DFT results

Crystal & Space group & Theory & Remark & Harmonic average of the effective mass of holes over crystal directions [m0] \\
\hline
O$_{8}$Sn$_{2}$TiV & Immm & r2SCAN+D3(BJ)-ATM & doubtful & 3.037 \\